Simulation summary

GFN1-xTB (tight binding) gives Pb4SnSe5 (#139) a volume of the conventional unit cell of 504.3 Å³ and a number of formula units Z of 2. r2SCAN meta-GGA predicts that NaNbO2(OH)2 (#30) has a conventional cell volume (Z = 2) of 165.0 Å³ and a volume per atom of 10.31 Å³. DFT (PBEsol) predicts that NaCuI2O6 (Pc) has a volume of the conventional unit cell (Z = 2) of 322.0 Å³. r²SCAN+rVV10 predicts that CsNdMgTe3 (#63) has a cell volume of 926.4 Å³ and a number of atoms in the cell of 24. MACE-MPA-0 (machine-learned potential) predicts that lithium zirconium nitride (Li2ZrN2) (#164) has a cell volume of 51.92 Å³, a number of atoms in the cell of 5 and a volume per atom of 10.38 Å³. MS-B86bl predicts that ZnZr6Sn (P-6m2) has a volume of the conventional unit cell (8 atoms) of 171.6 Å³. rVV10 gives NbN (Fm-3m) a unit cell volume (8 atoms) of 88.80 Å³. PET-OMat-S (machine-learned potential) predicts that dinickel silicide (Ni2Si) (#225) has a conventional cell volume of 149.4 Å³ and a number of formula units Z of 4. r2SCAN meta-GGA gives InB2N3 (#36) a cell volume V of 199.9 Å³ and a number of formula units Z of 4. rigid-ion Morse (force field) gives Zr3SnO8 (#71) a cell volume (Z = 2) of 302.4 Å³. HSE06 hybrid DFT predicts that vanadium monoxide (VO) (#194) has a volume of the unit cell of 39.32 Å³ and a number of formula units Z of 2. BEEF-vdW predicts that LiHfCu4 (#216) has a unit cell volume of 342.3 Å³ and a number of atoms in the cell of 24. DFT (PBEsol) predicts that chalcopyrite copper gallium telluride has a unit-cell volume of 428.8 Å³ and a number of formula units Z of 4. DFT (PBEsol) gives TiRh (#10) a unit-cell volume of 86.56 Å³ and a number of formula units Z of 3. DFT (PBEsol) predicts that Mg4ScAg (P4/mmm) has a cell volume (Z = 1) of 125.4 Å³. DFT (PBEsol) predicts that In4GaB2P7 (#44) has a unit cell volume (28 atoms) of 557.9 Å³ and a volume per atom of 19.92 Å³. MACE-MPA-0 (machine-learned potential) gives Ti2Cd (#194) a cell volume (6 atoms) of 110.7 Å³. Stillinger-Weber (force field) predicts that ordered Cd0.5Zn0.5Se0.25Te0.75 (#160) has a conventional cell volume (hexagonal axes, 24 atoms) of 708.7 Å³. r²SCAN+rVV10 predicts that alpha-quartz germanium dioxide (#152) has a cell volume of 118.6 Å³ and a number of formula units Z of 3. r²SCAN+rVV10 predicts that KBa2SnBiH2(CN2) (#156) has a volume of the unit cell (Z = 1) of 258.1 Å³ and a volume per atom of 25.81 Å³. r2SCAN meta-GGA predicts that PbSi3O8 (P3221) has a unit-cell volume of 502.9 Å³ and a number of atoms in the cell of 36. r²SCAN+D3(BJ)-ATM+SOC gives Sr2Ca2Mg2P2BiSb (#8) a cell volume (Z = 2) of 570.5 Å³ and a volume per atom of 28.52 Å³. DFT (PBEsol) gives VFe2 (#139) (remark: doubtful) a volume of the unit cell (6 atoms) of 68.48 Å³. HSE06 hybrid DFT gives Rb2SrIn (#123) a conventional cell volume of 230.8 Å³ and a number of formula units Z of 1.